1. CdPd5P in P4/mmm: r2SCAN density of states at the Fermi level 0.30 per eV per atom
2. NbVS5 in P21/m: r2SCAN+rVV10 density of states at the Fermi level 0.27 per eV per atom